First-principles data

- C17H10F5FeNO in P2_1: r2SCAN+rVV10 heat of formation -0.28 eV per atom